{"compound": "PdNi3Sn3", "space_group": "Cm", "method": "HISS", "mean density of states in a window of roughly ±0.2 eV centred on EF [states/eV per atom]": 0.352}
{"compound": "V₃Mo", "space_group": "Fm3̄m", "method": "LAK", "mean density of states in a window of roughly ±0.2 eV centred on EF [states/eV per atom]": 1.450, "average Fermi velocity [10⁵ m/s]": 4.077}
{"compound": "Sr₂MnReO₆", "space_group": "Fm3̄m", "method": "r2SCAN meta-GGA", "remark": "doubtful", "mean density of states in a window of roughly ±0.2 eV centred on EF [states/eV per atom]": 0.454, "spin polarisation of the electronic states near the Fermi level [%]": -27.23, "largest on-site spin moment [μB]": 3.893}
{"compound": "Sn₂Si₃C₄Ge", "space_group": "R3m", "system": "under 4.5 GPa", "method": "DFT (PBEsol)", "mean density of states in a window of roughly ±0.2 eV centred on EF [states/eV per atom]": 0.129}
{"compound": "V₂Pt₃", "space_group": "I4/mmm", "method": "r²SCAN+SOC", "mean density of states in a window of roughly ±0.2 eV centred on EF [states/eV per atom]": 0.632}
{"compound": "Nb₄Li₃", "space_group": "P6/mmm", "method": "r²SCAN+rVV10", "mean density of states in a window of roughly ±0.2 eV centred on EF [states/eV per atom]": 0.996}
{"compound": "PtGa", "space_group": "R3̄m", "method": "DFT-LDA", "mean density of states in a window of roughly ±0.2 eV centred on EF [states/eV per atom]": 0.345, "average Fermi velocity [10⁵ m/s]": 8.732}
{"compound": "Mg3La", "space_group": "P63/mmc", "method": "HSE06 hybrid DFT", "mean density of states in a window of roughly ±0.2 eV centred on EF [states/eV per atom]": 0.879}